Simulation summary

Crystal; Symmetry; System; Method; Result
Sn2TeBr2; R-3m, #166; -; HSE06; "theoretical min. direct gap 1.56 eV; theoretical electronic band gap E_g with SOC included 1.42 eV; theoretical lowest direct energy gap with spin–orbit effects 1.42 eV"
SrMgRh2Ga2; P-3m1, #164; -; r2SCAN; "ε′(633 nm) -5.3; ε″(633 nm) 16"
Ga4TiO8; C2/m, #12; [001]–[010] shear strain: +1.5%; r2SCAN; "avg. NN distance r_NN 1.876 Å; shortest O–X distance (X in the first shell) 1.829 Å; longest O–neighbour distance in the first coordination sphere 2.081 Å"
Y2Ir4GeSi3; P-4m2, #115; -; r2SCAN; "reflectance at 450 nm 43 %; reflectance at 550 nm 49 %; reflectance at 633 nm 54 %; reflectance at 650 nm 54 %"
RbWO(P2O7); P21/c; -; r2SCAN+U; m_e* 12.00 m₀
V7SbO20; P1, #1; -; r2SCAN+rVV10; "rigidity modulus 76 GPa; Young's modulus E 191 GPa"
AgTiF6; C2/m, #12; -; HSE06; theoretical band-gap energy 3.11 eV
Mg4CuAu2; R-3m; -; r2SCAN; "reflectance at 450 nm 71 %; reflectance at 550 nm 66 %; reflectance at 633 nm 73 %; reflectance at 650 nm 75 %"
Cd5HgS4Te2; P1, #1; -; r2SCAN; frequency of the lowest Γ-point optical mode (negative values denote imaginary frequencies) 30.01 cm⁻¹
HfSe(10-10) slab; P-6m2, #187; terminated by Se over Hf; r2SCAN; vacuum work function 4.40 eV
Ni2CuSn; P6_3/mmc, #194; -; LAK; ΔE_f 0.12 eV atom⁻¹
BaAl4Se7; Pc, #7; -; HSEsol; static dielectric constant κ 12.7
Sc2RuPd; P4/mmm, #123; -; r2SCAN; ΔE_f -0.85 eV atom⁻¹
Ca2CoNiIn4; Amm2, #38; keeping the Ca2NiAuIn4 lattice; r2SCAN; "avg. NN distance r_NN 2.777 Å; average Co-site bond length (9 nearest neighbors) 2.893 Å"
Sc2Ti2BiSb; I4mm; -; PBEsol; "density 6.855 g/cc; avg. NN distance r_NN 2.881 Å; cell length a 4.025 Å; c-axis lattice parameter 15.45 Å; average Sc-site bond length (5 nearest neighbors) 2.923 Å"
Sc6PtGa5; Cmmm, #65; -; r2SCAN; density of states at the Fermi level with spin-orbit coupling 0.48 per eV per atom